F-43m ZnSe(100) on P42/nmc HfO2(001) | r2SCAN+rVV10 | work of separation 0.439 J m⁻² | shortest nearest-neighbor distance across the interface 2.04 Å | interfacial dipole shift 0.444 eV
Re4Al11 (No. 2) | DFT (r2SCAN) | shortest Re–Al bond length 2.46 Å | first-neighbor distance r(Al–Al) 2.59 Å
Pt3Ge5 (No. 4), spin-restricted | DFT (r2SCAN) | calculated band-gap energy 0.00 eV
MnNi2CdSn (P3m1) | DFT (r2SCAN) | mean atomic volume 16.2 Å³ per atom
NbCoSn half-Heusler | DFT (r2SCAN) | heat of formation -0.30 eV per atom
Co3GeSb5 (No. 10) | DFT (r2SCAN) | ⟨V_Bader⟩(Co) 13.3 Å3 | ⟨V_Bader⟩(Ge) 19.1 Å3 | ⟨V_Bader⟩(Sb) 23.2 Å3
TiNb2Sn (No. 40) | DFT (LDA) | calculated band-gap energy 0.00 eV
Ti3V3Sn2 (No. 155) | DFT (r2SCAN) | number of electrons in occupied 3d states per Ti atom 3.0 | band center ε_3d − EF of occupied Ti states -1.49 eV | number of electrons in occupied 3d states per V atom 4.0 | band center ε_3d − EF of occupied V states -1.46 eV | number of electrons in occupied 5s states per Sn atom 1.3 | band center ε_5s − EF of occupied Sn states -8.48 eV
Ca2VO3(AsO4) (No. 8), electrons as charge carriers | r2SCAN+SOC (remark: The electrons are so heavy that they may hop rather than move in bands, which the calculation assumes) | thermopower S with 1e+18 carriers/cm³ at 300 K -804 μV K⁻¹ | thermopower S with 1e+19 carriers/cm³ at 300 K -606 μV K⁻¹ | thermopower S with 1e+20 carriers/cm³ at 300 K -408 μV K⁻¹ | thermopower S with 1e+21 carriers/cm³ at 300 K -215 μV K⁻¹
Sc5GaSb3 (No. 62) | DFT (r2SCAN) | number of electrons in occupied 3d states per Sc atom 1.9 | band center ε_3d − EF of occupied Sc states -2.00 eV | number of electrons in occupied 4s states per Ga atom 1.3 | band center ε_4s − EF of occupied Ga states -6.48 eV | number of electrons in occupied 4p states per Ga atom 2.7 | band center ε_4p − EF of occupied Ga states -2.14 eV
MnCoNiSi (No. 216) | DFT (r2SCAN) | C11 269 GPa | C12 156 GPa | C44 138 GPa
SrIr2Al9 (No. 191) | DFT (r2SCAN) | Drude plasma frequency 3.39 eV | root-mean-square Fermi velocity 8.38 ×10⁵ m/s | product of resistivity and mean free path 37.0 ×10⁻¹⁶ Ω m² | min. plasma freq. 3.00 eV | ħω_p (max) 4.05 eV | resistivity–mean free path product along the best axis 29.0 ×10⁻¹⁶ Ω m²
BaPd4In2Sn (No. 166) | DFT (r2SCAN) | ⟨V_Bader⟩(Ba) 28.7 Å3 | ⟨V_Bader⟩(Pd) 22.3 Å3 | ⟨V_Bader⟩(In) 21.1 Å3 | ⟨V_Bader⟩(Sn) 16.6 Å3
GaSe (gallium monoselenide) (No. 187), V(Se) defect, 2g site at (0, 0, 0.35) | r2SCAN+rVV10 with HSE06 band edges | zero-phonon line for hole capture in charge state -1 1.06 eV | E_rel (h⁺ capture at q = -1) 0.33 eV | mean phonon energy Eph for capture of a hole by the -1 charge state 18 meV | lower limit of the Huang-Rhys parameter for hole capture at q = -1 18.5 | classical NMP hole-capture barrier (initial charge state -1) 0.40 eV | peak photon energy emitted if hole capture by the -1 charge state is radiative 0.73 eV
CdZn2O3 (No. 36) | r2SCAN+rVV10 | magnetic moment per atom 0.00 μB per atom
NiCu5In2 (No. 123) | DFT (r2SCAN) | interband ε2 at 0.5 eV 44 | interband ε2 at 0.75 eV 12 | interband ε2 at 1 eV 6.6 | interband ε2 at 1.25 eV 8.5 | interband ε2 at 1.5 eV 13 | interband ε2 at 2 eV 9.4
CoSn (R-3m), double counting: fixed, bands: pbesol, kelvin: 600 | PBEsol+DMFT at 600 K with a fixed double counting | magnetic-ion share of the DMFT DOS at the gap edge where that share is smaller (0 if gapless or if a wide band sets the gap) 0.00 %
LaPtGe3(100) surface (No. 10), film thickness 12.7 Å | hybrid DFT (HSE06) (remark: doubtful: it includes the strain energy of another functional's geometry) | specific surface energy 1.09 J m⁻²
KTaO3 (Pm-3m), As substituting for Ta, 1 in 8 | SOGGA11 | calculated largest spacing between adjacent energy levels near the Fermi level 1.418 eV | calculated energy of the lowest unoccupied state relative to the highest occupied state 1.418 eV; vs experiment: undoped KTaO3 (cubic perovskite, Pm-3m): band gap 3.62 eV (286 K, second of two analyses of same data, Faraday effect)
C15H15N3O2 (No. 2), at a pressure of 4 GPa | vdW-DF-C09 | harmonic average of the effective mass of holes over crystal directions 2.257 mₑ
LiIrSe2 (No. 166), ε_biax = -1.5% in the (11-20) plane | DFT (PBEsol) | minimum optical phonon frequency ω_min at the Γ point (imaginary modes negative) 110.5 cm-1
Ti2CTe2 (P-3m1) | r2SCAN+rVV10 | calculated single-layer band gap 0.00 eV
Fe2Ni2Ga (R-3m) | r2SCAN+SOC | spin-only saturation magnetization μ₀M_s 1.33 T
P-4m2 AlGaAs2(112) [zincblende (110)] on Pmc21 AlGaN2(100) [wurtzite (11-20)] | r2SCAN+rVV10 with HSE06 band edges | barrier height for holes going from the film to the substrate 1.77 eV | barrier height for electrons going from the substrate to the film -0.868 eV
amorphous As21Ge15Te49Se15 | r2SCAN+rVV10 (remark: a learned potential made the glass; its conductivities tend to be high) | glass-limit thermal conductivity at 300 K from Cahill's formula 0.25 W/(m·K) | Cahill minimum lattice thermal conductivity κ_min at high temperature 0.26 W/(m·K) | compressional wave velocity 2.25 km s⁻¹ | vT 1.22 km s⁻¹
La3NiAl2O9 (No. 164) | r2SCAN+U | La 5d projected DOS at the Fermi level (states/eV per La atom) 0.002 | La 4f projected DOS at the Fermi level (states/eV per La atom) 0.002 | Ni 3d projected DOS at the Fermi level (states/eV per Ni atom) 0.50 | Al 3p projected DOS at the Fermi level (states/eV per Al atom) 0.009 | O 2p projected DOS at the Fermi level (states/eV per O atom) 0.11
Zr12ZnIn3 (No. 123) | DFT (r2SCAN) | shortest Zr–Zn bond length 3.07 Å | first-neighbor distance r(Zr–Zr) 3.07 Å | shortest Zr–In bond length 3.14 Å
InAl3Te4 (No. 186), electrons as charge carriers | HSE06+SOC | thermopower S with 1e+18 carriers/cm³ at 300 K -519 μV K⁻¹ | thermopower S with 1e+19 carriers/cm³ at 300 K -323 μV K⁻¹ | thermopower S with 1e+20 carriers/cm³ at 300 K -149 μV K⁻¹ | thermopower S with 1e+21 carriers/cm³ at 300 K -52 μV K⁻¹
Cs3La3CeS8 (No. 166) | r2SCAN+rVV10 | heat of formation -2.15 eV per atom
WMo3S4Te4 (Pmm2) | SCAN+rVV10 | calculated largest spacing between adjacent energy levels near the Fermi level 0.828 eV | calculated energy of the lowest unoccupied state relative to the highest occupied state 0.828 eV
Cs2LiVI6 (C2/m) | r2SCAN+U+rVV10 | absolute local spin moment on V including SOC 2.01 Bohr magnetons
HfNb3O6 (R-3), electrons | HSE06+SOC | thermopower S with 1e+18 carriers/cm³ at 900 K -766 μV K⁻¹ | thermopower S with 1e+19 carriers/cm³ at 900 K -568 μV K⁻¹ | thermopower S with 1e+20 carriers/cm³ at 900 K -368 μV K⁻¹ | thermopower S with 1e+21 carriers/cm³ at 900 K -160 μV K⁻¹